Simulation summary

Compound; Symmetry; Method; Net moment [μB per formula unit]
Fe3Cm(BO3)4; R32; r²SCAN+U; 0.00